Calculated properties

We ran r2SCAN+U on Cr3F7 [C2/m] and found that its density is 3.67 g/cc.

We ran r²SCAN on triclinic (PHClF)(PClF₂) [#1] and found that its density is 1.78 g/cc, its signed distance to the hull of all other phases (positive above) is 100 meV/atom and its cohesive energy per atom is 3.26 eV per atom.

When orthorhombic BaFe₂Se₃ [#38] is calculated with r²SCAN, the density is 5.30 g/cc, the signed distance to the hull of all other phases (positive above) is -23 meV/atom and the cohesive energy per atom is 4.25 eV per atom.

When orthorhombic Zr₂Ga₃Te [#63] is calculated with r2SCAN+rVV10, the density is 7.22 g/cc, the cohesive energy per atom is 4.57 eV per atom and the DOS at the Fermi level is 0.55 per eV per atom.